Calculated properties

## tetragonal Ti4CoZn3 in P4/mmm, tetragonal
r2SCAN results
conventional cell volume (Z = 1): 116.8 Å³